DFT-r2SCAN gives Ta<sub>2</sub>V<sub>2</sub>CN<sub>3</sub> (#156) a density of states within about 0.2 eV of the Fermi level of 0.409 states/eV per atom.
DFT-r2SCAN gives Sc<sub>6</sub>GaAs<sub>2</sub> (#189) a site moments (Ga) of -0.08 μB and a site moments (As) of -0.03 μB.
DFT-r2SCAN predicts that the (103) surface of AgCuAl2Se4 (I-42m) (ending in half a plane of Ag over Se, from the bulk band edges) has a surface ionization energy of 5.2 eV.
r2SCAN with spin–orbit coupling predicts that Cu3TaTe2Se2 (Cmm2) has a undoped conductivity over relaxation time (900 K) of 0.0030 ×10¹⁸ per Ω m s.